Q: What does PBEsol+SOC give for IrRu (Pm-3m, no. 221)?
A: The magnetization M is 0.04 Bohr magnetons per atom.

Q: What does LDA give for Ru4NiAu (P4/mmm, no. 123) (remark: doubtful)?
A: The magnetization M is 0.00 Bohr magnetons per atom.